Formula, Symmetry, Functional, Result
Ca12Be17O29, F-43m, r2SCAN meta-GGA, rms displacement along one axis at 0 K (Ca) 0.045 Å; rms displacement along one axis at 0 K (Be) 0.060 Å; rms displacement along one axis at 0 K (O) 0.054 Å
SrCeI4, C2/c, r2SCAN+U, rms displacement along one axis at 0 K (Sr) 0.052 Å; rms displacement along one axis at 0 K (Ce) 0.040 Å; rms displacement along one axis at 0 K (I) 0.046 Å
Ag2InGaSe4, I-4, r2SCAN+rVV10, rms displacement along one axis at 0 K (Ag) 0.058 Å; rms displacement along one axis at 0 K (In) 0.044 Å; rms displacement along one axis at 0 K (Ga) 0.046 Å; rms displacement along one axis at 0 K (Se) 0.047 Å
TaVO5, "P21/c, no. 14", r2SCAN meta-GGA, rms displacement along one axis at 0 K (Ta) 0.029 Å; rms displacement along one axis at 0 K (V) 0.036 Å; rms displacement along one axis at 0 K (O) 0.066 Å
Bi2ZnFeO6, R3, r2SCAN+U, rms displacement along one axis at 0 K (Bi) 0.031 Å; rms displacement along one axis at 0 K (Zn) 0.043 Å; rms displacement along one axis at 0 K (Fe) 0.040 Å; rms displacement along one axis at 0 K (O) 0.060 Å
BiFeSbO6, "P312, no. 149", r2SCAN+U, rms displacement along one axis at 0 K (Bi) 0.030 Å; rms displacement along one axis at 0 K (Fe) 0.039 Å; rms displacement along one axis at 0 K (Sb) 0.030 Å; rms displacement along one axis at 0 K (O) 0.057 Å
Tl2TeI6, "P21/c, no. 14", r2SCAN+rVV10, rms displacement along one axis at 0 K (Tl) 0.053 Å; rms displacement along one axis at 0 K (Te) 0.042 Å; rms displacement along one axis at 0 K (I) 0.051 Å
GaCrF6, "R-3, no. 148", r2SCAN+U, rms displacement along one axis at 0 K (Ga) 0.036 Å; rms displacement along one axis at 0 K (Cr) 0.037 Å; rms displacement along one axis at 0 K (F) 0.060 Å
YFe2Ge2, "I4/mmm, no. 139", r2SCAN meta-GGA, rms displacement along one axis at 0 K (Y) 0.038 Å; rms displacement along one axis at 0 K (Fe) 0.043 Å; rms displacement along one axis at 0 K (Ge) 0.039 Å
Sr2NBr, R-3m, r2SCAN meta-GGA, rms displacement along one axis at 0 K (Sr) 0.042 Å; rms displacement along one axis at 0 K (N) 0.065 Å; rms displacement along one axis at 0 K (Br) 0.048 Å
MoSeCl3, "C2/c, no. 15", r2SCAN+U+rVV10, rms displacement along one axis at 0 K (Mo) 0.039 Å; rms displacement along one axis at 0 K (Se) 0.048 Å; rms displacement along one axis at 0 K (Cl) 0.059 Å
Ca2Ag3RuO6, "C2/m, no. 12", r2SCAN meta-GGA, rms displacement along one axis at 0 K (Ag) 0.047 Å; rms displacement along one axis at 0 K (Ca) 0.049 Å; rms displacement along one axis at 0 K (Ru) 0.031 Å; rms displacement along one axis at 0 K (O) 0.056 Å